How well do first-principles methods describe β-PbF2?

### Debye temperature
| source | value | notes |
|---|---|---|
| lab | 221.2 K | fluorite, 300 K, from elastic constants, from room-temperature elastic constants, Hill average, ultrasonic pulse |
| lab | 230 K | fluorite, low-temperature limit |
| lab | 225 K | cubic, single crystal |
| lab | 219 K | cubic |
| r2SCAN meta-GGA | 230 K | calculated |
| DFT (PBE) | 221.9 K | calculated |
| DFT (PBEsol) | 226.5 K | calculated |
| PBE0 | 232 K | calculated |
| BLYP | 219 K | calculated |
| HSEsol | 235 K | calculated |
| MACE-MPA-0 (machine-learned potential) | 229.8 K | calculated |
| HSE06 hybrid DFT | 231 K | calculated |
| revTPSS | 227 K | calculated |
| AM05 | 225 K | calculated |
| DFT-LDA | 231 K | calculated |
| HSE06+D3 | 231 K | calculated |
| r²SCAN0 | 236 K | calculated |
| LAK | 227 K | calculated |

### Heat capacity at 300 K
| source | value | notes |
|---|---|---|
| lab | 74.27 J/(mol K) | heat capacity, beta, 298.15 K |
| lab | 73.8 J/(mol K) | heat capacity, cubic, 282 K |
| lab | 74.266 J/(mol K) | heat capacity, β, 298.15 K |
| PET-OMAD-S (machine-learned potential) | 78.09 J/(K mol PbF2) | calculated |
| DFT (PBE) | 77.58 J/(K mol PbF2) | calculated |
| DFT (PBEsol) | 75.12 J/(K mol PbF2) | calculated |
| r2SCAN meta-GGA | 74.82 J/(K mol PbF2) | calculated |

### TO phonon
| source | value | notes |
|---|---|---|
| lab | 102 cm⁻¹ | fluorite, 298 K |
| lab | 103 cm⁻¹ | fluorite, single crystal, infrared |
| lab | 106 cm⁻¹ | fluorite, 298 K |
| DFT-LDA | 126 cm⁻¹ | calculated |
| DFT (PBEsol) | 109 cm⁻¹ | calculated |
| MS2 | 105 cm⁻¹ | calculated |
| r2SCAN meta-GGA | 105 cm⁻¹ | calculated |
| r²SCANh | 103 cm⁻¹ | calculated |
| r²SCAN+rVV10 | 115 cm⁻¹ | calculated |
| r²SCAN-L | 102 cm⁻¹ | calculated |
| OFR2 | 110 cm⁻¹ | calculated |
| PBE0 | 90.1 cm⁻¹ | calculated |
| HSE06 hybrid DFT | 88.1 cm⁻¹ | calculated |
| BLYP | 88.2 cm⁻¹ | calculated |
| revTPSS | 105 cm⁻¹ | calculated |
| r²SCAN+D3 | 111 cm⁻¹ | calculated |
| DFT (PBE) | 93.9 cm⁻¹ | calculated |